crystal & space group & case & method & remark & formation energy with Fermi level in mid gap [eV] \\
\hline
Ag$_3$SbSe$_2$S$_2$ & C2 & hydrogen interstitial defect (H$_\text{i}$), in the growth that favours it most & r2SCAN+rVV10 with HSE06 band edges & - & 1.04 \\
Nb3Sb2Te5 & I-43m & O on Te's site, site 12d at 0.25 0.5 0, in the growth that favours it most & r2SCAN with HSE06 band edges & - & 3.21 \\
chalcopyrite MgGeSb$_2$ & - & arsenic substitutional on germanium (As$_\text{Ge}$), in the growth that favours it most & r2SCAN+rVV10 with HSE06 band edges & - & 1.44 \\
SrLaSbTe & R3m & zirconium substitutional on lanthanum (Zr$_\text{La}$), in the growth that favours it most & r2SCAN+rVV10 with HSE06 band edges & - & 0.63 \\
beta-silicon nitride & - & gallium substitutional on silicon (Ga$_\text{Si}$), in the growth that favours it most & r2SCAN with HSE06 band edges & further charges may be stable & 0.38 \\
tellurium dioxide & Fdd2 & aluminum substitutional on tellurium (Al$_\text{Te}$), in the growth that favours it most & r2SCAN with HSE06 band edges & further charges may be stable & 1.13 \\
RbBS$_3$ & P2$_1$/c & sulfur monovacancy (V$_\text{S}$), site 4e at 0.31 0.6 0.35, in the growth that favours it most & r2SCAN with HSE06 band edges & further charges may be stable & 0.41 \\
magnesium sulfate & Cmcm & aluminum substitutional on magnesium (Al$_\text{Mg}$), in the growth that favours it most & r2SCAN with HSE06 band edges & further charges may be stable & 1.79 \\
rock-salt SrS & Fm-3m & N on S's site, in the growth that favours it most & r2SCAN+rVV10 with HSE06 band edges & - & 1.41 \\
perovskite CaZrS3 & Pnma & Ni on Zr's site, in the growth that favours it most & r2SCAN with HSE06 band edges & further charges may be stable & 1.50 \\
AgZnGaTe$_3$ & Cm & zinc-on-silver antisite defect (Zn$_\text{Ag}$), in the growth that favours it most & r2SCAN+rVV10 with HSE06 band edges & - & 0.46 \\
rhombohedral YOF & R-3m & interstitial Y, in the growth that favours it most & r2SCAN with HSE06 band edges & further charges may be stable & 1.01 \\
stannite Ag$_2$CdSnS$_4$ & - & antimony substitutional on tin (Sb$_\text{Sn}$), in the growth that favours it most & r2SCAN+rVV10 with HSE06 band edges & - & 0.60 \\
BaYCuTe2Se & Cmcm & Mg on Cu's site, in the growth that favours it most & r2SCAN+rVV10 with HSE06 band edges & - & 0.53 \\
rock-salt RbH & Fm-3m & interstitial Li, in equilibrium with the phases into which the crystal would decompose & r2SCAN+rVV10 with HSE06 band edges & - & 0.13 \\
KInBr$_3$ & P$\bar{3}$ & hydrogen interstitial defect (H$_\text{i}$), in the growth that favours it most & r2SCAN+rVV10 with HSE06 band edges & - & 1.65 \\
α-Al2O3 & R-3c & Mg on Al's site, in the growth that favours it most & r2SCAN with HSE06 band edges & further charges may be stable & -0.39 \\
Sr$_6$YAl(BO$_3$)$_6$ & R$\bar{3}$ & holmium substitutional on yttrium (Ho$_\text{Y}$), in the growth that favours it most & r2SCAN with HSE06 band edges & further charges may be stable; Its formation energy is below zero at every Fermi level, so either the crystal takes up this defect in bulk, or a competing phase that would limit it isn't listed & -0.55 \\
LaSi$_2$P$_6$ & Cmc2$_1$ & sulfur substitutional on phosphorus (S$_\text{P}$), site 8b at 0.21 0.12 0.04, in the growth that favours it most & r2SCAN with HSE06 band edges & - & 1.05 \\
C$_4$H$_8$Li$_2$O$_8$ & P$\bar{1}$ & carbon monovacancy (V$_\text{C}$), site 2i at 0.38 0.84 0.17, in equilibrium with the phases into which the crystal would decompose & r2SCAN+rVV10 with HSE06 band edges & further charges may be stable & 0.42 \\
AgCd$_2$GaSe$_4$ & I$\bar{4}$2m & indium substitutional on cadmium (In$_\text{Cd}$), in the growth that favours it most & r2SCAN+rVV10 with HSE06 band edges & - & 0.01 \\
chalcopyrite copper gallium diselenide & - & nitrogen substitutional on selenium (N$_\text{Se}$), in the growth that favours it most & r2SCAN with HSE06 band edges & - & 1.89 \\
LaAgOTe & P4/nmm & oxygen monovacancy (V$_\text{O}$), in the growth that favours it most & r2SCAN with HSE06 band edges & further charges may be stable & 2.26 \\
alpha-Ga$_4$GeO$_8$ & - & chromium substitutional on gallium (Cr$_\text{Ga}$), site 4i at 0.24 0 0.64, in the growth that favours it most & r2SCAN with HSE06 band edges & further charges may be stable & -0.03 \\
Be$_2$GeSiAs$_4$ & I$\bar{4}$ & aluminum substitutional on beryllium (Al$_\text{Be}$), site 2c at 0 0.5 0.25, in the growth that favours it most & r2SCAN with HSE06 band edges & - & 0.49 \\
chromium trioxide & Ama2 & chromium monovacancy (V$_\text{Cr}$), in equilibrium with the phases into which the crystal would decompose & r2SCAN+rVV10 with HSE06 band edges & - & 2.25 \\
Rb2Cd(SeO3)2 & R-3m & Cd on Rb's site, in the growth that favours it most & r2SCAN with HSE06 band edges & - & 2.10 \\
takedaite (calcium orthoborate) & - & lithium substitutional on calcium (Li$_\text{Ca}$), in the growth that favours it most & r2SCAN with HSE06 band edges & further charges may be stable & -0.34 \\
calcium metavanadate & C2/m & oxygen monovacancy (v$_\text{O}$), site 4i at 0.09 0 0.73, in the growth that favours it most & r2SCAN with HSE06 band edges & further charges may be stable & 1.39 \\
TlCd(NO$_2$)$_3$ & R3 & terbium substitutional on cadmium (Tb$_\text{Cd}$), in equilibrium with the phases into which the crystal would decompose & r2SCAN with HSE06 band edges & further charges may be stable & 1.48 \\
Cu$_2$ZnIn$_2$S$_5$ & #8 & substitutional Pr on the In site, site 2a at 0.6 0 0.6, in the growth that favours it most & r2SCAN with HSE06 band edges & - & 1.27 \\
Ca$_4$Si$_2$O$_7$F$_2$ & P2$_1$/c & fluorine monovacancy (V$_\text{F}$), site 4e at 0.43 0.51 0.6, in the growth that favours it most & r2SCAN with HSE06 band edges & further charges may be stable & 0.17 \\